| crystal | space group | theory | result |
|---|---|---|---|
| YScSn2 | Amm2 | r2SCAN+SOC | conventional cell volume (Z = 2) 205.8 Å³ |
| LaAgIn5 | P4/mmm | PBEsol | cell volume V 174.6 Å³; number of formula units Z 1 |
| GdPtHgMg | F-43m | PBEsol+U | conventional cell volume (Z = 4) 327.7 Å³ |
| Ru2Co3Al5 | P-6m2 | PBE | cell volume V 137.4 Å³; number of atoms in the cell 10; volume per atom 13.74 Å³ |
| Pd4Ag2ZnHg | P4/mmm | r2SCAN+SOC | volume of the unit cell (8 atoms) 127.4 Å³ |
| VB3 | R-3m | BLYP | unit cell volume (hexagonal axes, 24 atoms) 211.2 Å³ |
| Ni4SnSb | P4mm | r2SCAN+rVV10 | unit-cell volume (Z = 1) 84.14 Å³ |
| Ti2TaNi6Pt3 | Pmm2 | r2SCAN | conventional cell volume 155.4 Å³; number of formula units Z 1 |
| Co3Fe | Pm-3m | PBE | volume of the conventional unit cell 44.43 Å³; number of formula units Z 1; volume per atom 11.11 Å³ |
| Na4AuGa | I4/mcm | r2SCAN+rVV10 | unit-cell volume (Z = 4) 609.6 Å³; volume per atom 25.40 Å³ |
| SrPt4As6 | C2/c | HSE06 | cell volume 862.0 Å³; number of formula units Z 4 |
| HfSe2 | P42/nmc | LDA | conventional cell volume (6 atoms) 134.4 Å³ |